compound	space group	functional	remark	magnetic moment [μB/formula unit]
Cu2GaMnSe4	Ama2	SOGGA11	not the ground state	4.33
Y2MgGe2	P4/mbm	r2SCAN meta-GGA	-	0.00
CeNi4Zn8	I4/mmm	r2SCAN meta-GGA	-	0.00
Sr3Mn2O5F2	I4/mmm	PBE+U	-	0.00
MgPd3B	I4/mcm	r2SCAN meta-GGA	-	0.00
Nb2CAs MAX phase	-	DFT (PBE)	-	0.00
KTlCl2	R-3m	r2SCAN+rVV10	-	0.00
LiMn2Al	F-43m	r2SCAN meta-GGA	-	0.1
Ti15ReSi16	Cm	r2SCAN meta-GGA	-	0.00
C10H10CoN4O4	P21/c	r2SCAN+rVV10	-	3.00
Cs2Ru2Fe2O7	P-1	r2SCAN meta-GGA	-	0.00
MoFe4	I4/m	PBEsol+SOC	-	8.4
Ca2GdTaO6	P21/c	PBE+U	-	7.0
LaIrH6	R-3m	r2SCAN meta-GGA	-	0.00
Tl2PbPuBr8	P2/m	r2SCAN+rVV10	-	0.00
SrCaIn4Sb2As2	P21/m	HSE06+D3	-	0.00
KCa23BiZr3O32	Amm2	r2SCAN0	-	0.00
Ca2CrO4	I4/mmm	OFR2	another spin order may be lower	2.00
CsLiMn3O6	C2	r2SCAN+rVV10	another spin order may be lower	3.00
VFe5Al4	P4/mmm	DFT (PBEsol)	-	1.88
Mg2AgAl	I4/mmm	r2SCAN meta-GGA	-	0.00
KNaCuAsS4	I-4	r2SCAN+rVV10	-	0.00
LiGd2MgAl2	C2/m	r2SCAN meta-GGA	-	0.00
Ni9In5	P-6m2	r2SCAN meta-GGA	-	0.00